First-principles data

r2SCAN+U predicts that monoclinic CaLa2MoO6 [P2_1/c, #14] has an average spin moment m_s per Mo site including the moments it induces of 2 Bohr magnetons.

r2SCAN gives trigonal BaPdIrO6 [P312, #149] a magnitude of the Ir spin magnetic moment with spin-orbit coupling of 0.96 Bohr magnetons and a magnitude of the O spin magnetic moment with spin-orbit coupling of 0.19 Bohr magnetons.

r2SCAN predicts that orthorhombic Pt3Au2Ga8 [Cmmm, #65] has an imaginary part of the interband dielectric function at 0.5 eV of 81, an imaginary part of the interband dielectric function at 0.75 eV of 57, an imaginary part of the interband dielectric function at 1 eV of 49, an imaginary part of the interband dielectric function at 1.25 eV of 40, an imaginary part of the interband dielectric function at 1.5 eV of 28 and an imaginary part of the interband dielectric function at 2 eV of 22.

HSE06 predicts that trigonal K2ScInO4 [P-3m1, #164] (1/1 superlattice) has a D_calc of 4.432 g/cc, a mean distance to the closest neighbouring atom of 2.316 Å, a lattice parameter along the a axis of 3.263 Å, a c-axis lattice parameter of 12.27 Å, a mean interatomic distance between indium and its 6 nearest neighbouring atoms of 2.206 Å and a mean interatomic distance between scandium and its 6 nearest neighbouring atoms of 2.168 Å.

r2SCAN+U predicts that trigonal Sr3MnNb2O9 [P-3m1, #164] has a convex hull distance ΔE_hull of 7 meV atom⁻¹ and a D_calc of 5.40 g/cc.

r2SCAN gives tetragonal Y2Ti2Si2C [I4/mmm, #139] an imaginary part of the interband dielectric function at 0.5 eV of 24, an imaginary part of the interband dielectric function at 0.75 eV of 20, an imaginary part of the interband dielectric function at 1 eV of 18, an imaginary part of the interband dielectric function at 1.25 eV of 22, an imaginary part of the interband dielectric function at 1.5 eV of 21 and an imaginary part of the interband dielectric function at 2 eV of 20.

r2SCAN with spin–orbit coupling gives electrons in Sr3ZnO4 [Cmmm] a Seebeck coefficient α for a doping density of 1e+18/cm³ at 900 K of -502 μV/K, a Seebeck coefficient α for a doping density of 1e+19/cm³ at 900 K of -306 μV/K and a Seebeck coefficient α for a doping density of 1e+20/cm³ at 900 K of -132 μV/K.

r2SCAN+rVV10 gives cubic CdS(110) grown on orthorhombic SrN6(011) an interfacial work of separation of 0.58 J/m2, a minimum distance across the interface d_min of 2.37 Å and an interface dipole potential step ΔV of 0.21 eV.

r2SCAN shifted to the HSE06 gap predicts that cubic TlPdF3 [Pm-3m, #221] has a long-wavelength index of refraction of 2.08, an electronic dielectric constant of 4.31, a 589 nm refractive index of 2.20, a constringence of 10, a threshold energy for direct absorption of 1 per micrometer of 3.82 eV and a computed offset of the absorption onset above the band gap of 0.37 eV.

r2SCAN gives monoclinic Ba2RhZn [P2_1/m, #11] an interband ε_2 averaged over 800–2500 nm of 21.

r2SCAN predicts that hexagonal Y3AuIn3Ge2 [P-62m, #189] has a compression modulus of 78 GPa.

HSE06 gives monoclinic Mn4SnO8 [C2/m, #12] a maximum magnitude of the atomic-sphere moment μ(Mn) of 3.35 Bohr magnetons.

r2SCAN gives ZrTaFe [Amm2] a maximum integrated spin magnetization within an atomic sphere of 2.44 Bohr magnetons.

r2SCAN gives alpha-BeH2 (T/K = 300) a lattice thermal conductivity κ_L in the a direction of 11 W/mK, a phonon thermal conductivity along b of 16 W/mK and a LTC along the c-axis of 18 W/mK.

r2SCAN predicts that tetragonal Pb2SnSiSb4 [I-4, #82] (at 1.5 GPa) has a lattice parameter along the a axis of 8.288 Å, a c-axis lattice parameter of 6.428 Å, a D_calc of 7.883 g/cc, a mean distance to the closest neighbouring atom of 2.908 Å, a shortest Sb–X distance (X in the first shell) of 2.777 Å and a maximum first-shell bond length around antimony of 3.251 Å.

r2SCAN+rVV10 gives tetragonal C10H6CaN4O4 [I4_1/amd, #141] a hole effective mass in the ab plane of 5.3 m_e.

r2SCAN gives Y2CuSi [Amm2] a heat of formation of -0.6 eV/atom.

r2SCAN predicts that orthorhombic ScRhCuAu [Pmmm, #47] has an unscreened Drude ħω_p of 3.25 eV, a minimum unscreened plasma energy over polarizations of 3.14 eV, a position of the lowest plasmon resonance of 11.71 eV, a total solar absorptance of an opaque surface of 40 %, a luminous transmittance of a 10 nm thick film of 12 % and a hyperbolic bandwidth of 0.00 eV.

r2SCAN+rVV10 gives orthorhombic Ba2Rh2Sn [Immm, #71] a modulus of elasticity in shear of 19 GPa and a tensile modulus of 51 GPa.

r2SCAN+rVV10 predicts that monoclinic TaOSe [P2_1/c, #14] has an effective mass of electrons in the layer plane of 0.35 m_e, an electron DOS mass m_de of 0.52 m_e, a N_C (300 K) of 9.3e+18 per cm³, an energy separation between the two lowest conduction bands of 1.32 eV, a m_h* of 1.3 m_e and an effective mass of holes within the layers of 1.0 m_e.

r2SCAN+rVV10 predicts that triclinic BiNbSb2Te6 [P-1, #2] has an average volume per atom of 32 A^3/atom.

r2SCAN with HSE06 band edges gives the hydrogen interstitial in orthorhombic BeSnAsP [I2_12_12_1, #24] (in the growth limit that most favours this defect) a defect formation energy E^f for a mid-gap Fermi level of 1.79 eV.

r2SCAN gives rhombohedral Zn4In5Ga3S16 [R-3m, #166] an average volume per atom of 20 A^3/atom.

r2SCAN gives tetragonal InAlP2 [I-42d, #122] (T/K = 300) a phonon thermal conductivity of 28 W/mK, an isotope-pure lattice thermal conductivity (LTC) of 28 W/mK, a phonon thermal conductivity κ_ph in grains of size 100 nm of 6.6 W/mK, a lattice component of thermal diffusivity of 18 mm²/s, an isochoric heat capacity per unit volume of 1.56 MJ/(m³ K) and an anharmonic linewidth/frequency (heat-capacity-weighted, %) of 0.57.

r2SCAN+rVV10 with HSE06 band edges predicts that orthorhombic BiF3(010) on top of tetragonal BaAl2Te4(100) has a ΔE_v (BiF3 relative to BaAl2Te4) of -3.68 eV.

r2SCAN predicts that orthorhombic Al5As3S3 [Pmm2, #25] has a d_NN(Al–S) of 2.18 Å and a d_NN(Al–As) of 2.42 Å.

r2SCAN gives orthorhombic La2IrPdSi4 [Amm2, #38] a d_NN(Ir–Si) of 2.38 Å, a d_NN(Pd–Si) of 2.44 Å and a d_NN(La–Si) of 3.21 Å.

r2SCAN gives orthorhombic NbZnGa [Amm2, #38] an electronic density of states at the Fermi level N(E_F) of 0.23 per eV per atom.

r2SCAN with HSE06 band edges predicts that Sn vacancy in In2SnO5 [Cmcm] has an unpaired-electron count n_unp at a net charge of +3 of 1, an unpaired-electron count n_unp at a net charge of +1 of 1, an unpaired-electron count n_unp at a net charge of 0 of 2 and an unpaired-electron count n_unp at a net charge of -1 of 1.

r2SCAN predicts that cubic Sc3Al [Pm-3m, #221] has a logarithmic volume derivative of the magnetic moment of 0.69 and a hydrostatic bulk modulus of 65.1 GPa.

AM05 gives cubic Ca3Al2Si3O12 [Ia-3d, #230] a computed band gap E_g of 5.2 eV.

r2SCAN+rVV10 shifted to the HSE06 gap gives monoclinic Re2NS2Cl11 [C2/c, #15] a refractive index along the b axis at 589 nm of 2.23, a n(589 nm) at 25° from c of 2.43 and a n (λ = 589 nm, E at 42° to a) of 2.70.